Computed values

WNbInN₄ in P3, no. 143 was studied in r2SCAN, where its density equals 6.52 g cm⁻³, its energy relative to competing phases equals 113 meV per atom, its cohesive energy (E_coh) equals 5.66 eV per atom and its N(EF) equals 0.25 per eV per atom.
Within r2SCAN+rVV10, ZnSnSb₂ (zinc tin antimonide) in P3m1, no. 156 is found to have a density of 6.29 g cm⁻³, an energy relative to competing phases of 174 meV per atom, a cohesive energy (E_coh) of 2.59 eV per atom and a N(EF) of 0.44 per eV per atom. Experiment gives ZnSnSb2 (phase not stated) a density of 5.67 g/cm³ (298 K, X-ray).
Within SCAN, RuGaO₄ in P-42₁m, no. 113 is found to have a density of 6.31 g cm⁻³.
Ni₁₅CuSr₁₆O₄₈ in P-1, no. 2 was studied in r2SCAN+U, where its density equals 5.40 g cm⁻³ and its energy relative to competing phases equals 22 meV per atom.
ZrCdN₂ in I4₁/amd, no. 141 was studied in PBEsol, where its density equals 7.541 g cm⁻³, its mean NN distance equals 2.223 angstrom, its unit cell dimension a equals 4.530 angstrom, its lattice parameter c equals 9.942 angstrom and its mean Cd-site bond distance (CN = 6) equals 2.444 angstrom.
MoAc₂SrO₆ in P2₁/c, no. 14 was studied in r2SCAN, where its density equals 7.81 g cm⁻³, its energy relative to competing phases equals 72 meV per atom and its cohesive energy (E_coh) equals 6.20 eV per atom.
germanium-arsenic-tellurium glass (18 at.% Ge, 42 at.% As and 40 at.% Te) was studied in a learned potential, where its density equals 5.080 g cm⁻³, its atomic density (N) equals 32.01 atoms/nm³ and its mean coordination number equals 2.844.
Cu2Be2O5 in Pca21 was studied in r2SCAN, where its density equals 4.59 g cm⁻³, its energy relative to competing phases equals 70 meV per atom, its cohesive energy (E_coh) equals 4.89 eV per atom and its N(EF) equals 0.10 per eV per atom.
Within r2SCAN, a random substitutional alloy of Ir₀.₅Ge₀.₅O₂ in P4₂/mnm, no. 136 is found to have a density of 9.08 g cm⁻³.
Within HSE06, ordered Zn₀.₃₇₅Hg₀.₆₂₅S in Pm, no. 6 is found to have a density of 6.404 g cm⁻³, a mean NN distance of 2.435 angstrom, a unit cell dimension a of 7.049 angstrom, a length of lattice vector b of 4.034 angstrom, a lattice parameter c of 13.49 angstrom and a conventional unit cell angle β of 100.4 deg.
Within r2SCAN, amorphous Co64Zr17B12Fe7 (remark: a learned potential made the glass) is found to have a density of 7.96 g cm⁻³.
Within r2SCAN+rVV10, ZrZnCs₂Se₄ in Fddd, no. 70 is found to have a density of 4.36 g cm⁻³, an energy relative to competing phases of 36 meV per atom and a cohesive energy (E_coh) of 3.90 eV per atom.
SrCuF4 in I41/a was studied in PBEsol, where its density equals 4.408 g cm⁻³, its mean NN distance equals 1.991 angstrom, its unit cell dimension a equals 5.650 angstrom, its lattice parameter c equals 10.72 angstrom and its mean Cu-site bond distance (CN = 4) equals 1.901 angstrom.
Within r2SCAN, Zr₂TaGe₆ in C222, no. 21 is found to have a density of 8.514 g cm⁻³, a mean NN distance of 2.715 angstrom, a unit cell dimension a of 5.068 angstrom, a length of lattice vector b of 8.836 angstrom, a lattice parameter c of 6.961 angstrom and a mean Zr-site bond distance (CN = 10) of 2.870 angstrom.
LiCuGeSe3 in P1 (2 + 2 superlattice) was studied in PBEsol, where its density equals 4.752 g cm⁻³, its mean NN distance equals 2.387 angstrom, its unit cell dimension a equals 6.804 angstrom, its length of lattice vector b equals 6.882 angstrom, its lattice parameter c equals 13.32 angstrom and its average bond length from Cu to its 4 closest atoms equals 2.398 angstrom.
Within r2SCAN, Y₅Ge₂Sb₂ in Cmce, no. 64 is found to have a density of 5.78 g cm⁻³, an energy relative to competing phases of 8 meV per atom, a cohesive energy (E_coh) of 4.87 eV per atom and a N(EF) of 0.77 per eV per atom.
Within r2SCAN, Al₂AuPd in C2/m, no. 12 is found to have a density of 9.286 g cm⁻³, a mean NN distance of 2.583 angstrom, a unit cell dimension a of 12.95 angstrom, a length of lattice vector b of 3.129 angstrom, a lattice parameter c of 6.454 angstrom and a conventional unit cell angle β of 102.1 deg.
In₄Cd₇CuAg₄Se₁₅I in P1, no. 1 was studied in HSEsol, where its density equals 5.76 g cm⁻³ and its energy relative to competing phases equals 26 meV per atom.
Within r2SCAN, ReTa₂ in P-3m1, no. 164 is found to have a density of 18.20 g cm⁻³, an energy relative to competing phases of 122 meV per atom, a cohesive energy (E_coh) of 8.11 eV per atom and a N(EF) of 0.49 per eV per atom.
Within r2SCAN, AgScGe in P-62m, no. 189 is found to have a density of 6.79 g cm⁻³, an energy relative to competing phases of -5 meV per atom, a cohesive energy (E_coh) of 4.19 eV per atom and a N(EF) of 0.15 per eV per atom.
NaMg9Al3 in C2/m was studied in r2SCAN, where its density equals 1.86 g cm⁻³, its energy relative to competing phases equals 43 meV per atom, its cohesive energy (E_coh) equals 2.07 eV per atom and its N(EF) equals 0.36 per eV per atom.
VYGe₃ in P6₃/mmc, no. 194 was studied in r2SCAN, where its density equals 6.42 g cm⁻³, its energy relative to competing phases equals 31 meV per atom, its cohesive energy (E_coh) equals 4.60 eV per atom and its N(EF) equals 0.16 per eV per atom.
Within r2SCAN, TcNb₃In₄Bi₈O₂₈ in P1, no. 1 is found to have a density of 7.76 g cm⁻³, an energy relative to competing phases of 20 meV per atom and a cohesive energy (E_coh) of 4.87 eV per atom.
Within r2SCAN, CuInSn in Fmm2 is found to have a density of 7.695 g cm⁻³, a mean NN distance of 2.743 angstrom, a unit cell dimension a of 8.981 angstrom, a length of lattice vector b of 9.019 angstrom and a lattice parameter c of 12.66 angstrom.
Within r2SCAN+rVV10, Al-Zr-Si-O glass (cation ratio Al:Zr:Si = 38:35:27) (remark: a learned potential made the glass) is found to have a density of 3.79 g cm⁻³.
Within r2SCAN+rVV10, Bi-doped Ta₂O₅ glass (22 cation % Bi) (remark: a learned potential made the glass) is found to have a density of 7.891 g cm⁻³, a Young's modulus E of 82.440 GPa, an average cation coordination number of 5.667, a bond length averaged over all bonds of 2.038 angstrom and a ΔE_form of -2.753 eV per atom.
PbKRbO₃ in C2/c, no. 15 was studied in r2SCAN, where its density equals 5.32 g cm⁻³.
Al₃FeLa in Pm-3m, no. 221 was studied in r2SCAN, where its density equals 4.823 g cm⁻³, its mean NN distance equals 2.470 angstrom, its unit cell dimension a equals 4.562 angstrom and its average bond length from Fe to its 6 closest atoms equals 2.281 angstrom.
Within r2SCAN, AlGeTe₃ in R-3, no. 148 is found to have a density of 5.17 g cm⁻³, an energy relative to competing phases of 3 meV per atom and a cohesive energy (E_coh) of 3.16 eV per atom.
Within PBEsol, PtIr₃Ba₂ in R-3m, no. 166 is found to have a density of 14.60 g cm⁻³, a mean NN distance of 2.905 angstrom, a unit cell dimension a of 5.475 angstrom, a lattice parameter c of 13.76 angstrom and an average bond length from Ba to its 16 closest atoms of 3.274 angstrom.
InLi₃O₃ in P-31c, no. 163 was studied in r2SCAN, where its density equals 4.34 g cm⁻³, its energy relative to competing phases equals 18 meV per atom and its cohesive energy (E_coh) equals 4.18 eV per atom. Measurements on InLi3O3 (P-3c1) find a density of 4.4 g/cm³ (single crystal, X-ray density, X-ray diffraction).
Within r2SCAN+rVV10, CdGeTeSe in P3m1, no. 156 is found to have a density of 5.79 g cm⁻³, an energy relative to competing phases of 80 meV per atom and a cohesive energy (E_coh) of 2.97 eV per atom.